Computed values

- Cs2HgZn2Br6 (P-1): r²SCAN+rVV10 E_hull 56 meV per atom, cohesion energy 2.61 eV/atom, calculated density 4.43 g/cc, spin-orbit-corrected formation energy per atom -1.280 eV/atom
- Cs₂GaF₅ (P4/mmm): r2SCAN E_hull 0.0 meV per atom, cohesion energy 4.13 eV/atom, calculated density 4.15 g/cc
- CsKCdI₄ (P2₁/m): r²SCAN+rVV10 E_hull 6 meV per atom, cohesion energy 2.57 eV/atom, calculated density 4.16 g/cc, spin-orbit-corrected formation energy per atom -1.292 eV/atom
- KCeZnTe3 (Cmcm): r²SCAN+rVV10 E_hull 20 meV per atom, cohesion energy 3.68 eV/atom, calculated density 5.08 g/cc, spin-orbit-corrected formation energy per atom -1.261 eV/atom
- ordered Mg₀.₅Cd₀.₅Te (Cm): r²SCAN+rVV10 E_hull 2 meV per atom, cohesion energy 2.81 eV/atom, calculated density 4.79 g/cc, spin-orbit-corrected formation energy per atom -0.762 eV/atom
- Lu₁₁Y₅O₂₄ (C2): r2SCAN E_hull 2 meV per atom, cohesion energy 7.27 eV/atom, calculated density 8.05 g/cc
- Ba₂GdCl₇ (P2₁/c): r²SCAN+rVV10 E_hull 0.0 meV per atom, cohesion energy 4.70 eV/atom, calculated density 4.07 g/cc
- Ba₂GeTe₂S₂ (P2₁/m): r²SCAN+rVV10 E_hull 0.0 meV per atom, cohesion energy 4.34 eV/atom, calculated density 4.97 g/cc, spin-orbit-corrected formation energy per atom -1.524 eV/atom